Computed values

compound; space group; functional; magnetic moment [Bohr magnetons per atom]
tetragonal MoTiNiO6; P4_2nm; r2SCAN+U; 0.00
Ca15NiIr4O24; C2; r2SCAN+U; 0.05
ScUZr2N4; P2/m; r2SCAN meta-GGA; 0.00
triclinic Au4Ge5P3; P1; r2SCAN meta-GGA; 0.00
monoclinic VRbS2; C2/c; r2SCAN+rVV10; 0.00
tetragonal In6CoCa; P4/mmm; r2SCAN meta-GGA; 0.00
monoclinic RuNi2Na3O6; C2/m; r2SCAN+U; 0.00
tetragonal MgScSb; P4/nmm; r2SCAN meta-GGA; 0.19
monoclinic Sn2CuAs3; Cc; r2SCAN meta-GGA; 0.00
orthorhombic CuCoSc3; Fmmm; r2SCAN meta-GGA; 0.00
monoclinic TlCrS2O8; C2/m; r2SCAN+U; 0.00
tetragonal Ba3SiTe3Se2; P42_12; SCAN; 0.00